Calculated properties

With r2SCAN, we obtain for Na5CuO2S (P4/mmm) a convex hull distance ΔE_hull of 0.0 meV atom⁻¹, a cohesive energy per atom of 3.26 eV per atom and a mass density of 2.44 g cm⁻³.

Calculations on C12H11NO2S (P-1) with r²SCAN+rVV10 yield an electron effective mass at 19° from [101] of 3.3 m0, a me* at 26° from the (010) plane normal of 6.1 m0 and an electron effective mass at 6° from [11−1] of 8.9 m0.